Calculated properties

formula	space group	method	remark	magnetic moment [μB per formula unit]
FeCrScSi2	Cmme, No. 67	r²SCAN	-	0.00
TlYb2	Pnma, No. 62	r²SCAN	-	0.00
ilmenite NbLiO3	-	rev-vdW-DF2	-	0.00
Si2Te	Cmcm, No. 63	r²SCAN+D4	-	0.00
Ru3Zr2Y	P4/mmm, No. 123	r²SCAN	-	0.00
Mo8IrIn15O48	Cmm2, No. 35	r²SCANh	-	0.00
AgFeS2	P63/mmc	v2-sregTM	another spin order may be lower	1.00
RuScSrBaO6	F-43m, No. 216	r²SCAN	not the ground state	3.0
Mn7Ni	Pmmm	r²SCAN	doubtful; another spin order may be lower	2.67
Pd9Fe2Sc	P4/mmm, No. 123	r²SCAN	-	8.78
TbNaTe2	R-3m, No. 166	PBE0-1/3	another spin order may be lower	6.0
Ni4Pd6RuFe	C2/m, No. 12	BLYP	another spin order may be lower	9.27
NaYMn6O8	R3	r²SCAN	-	0.00
CoRe3	P63/mmc, No. 194	r²SCAN	-	0.67
SnGaSrH	P3m1, No. 156	r²SCAN	-	0.00
SrZrB2O6	R-3, No. 148	HSE	-	0.00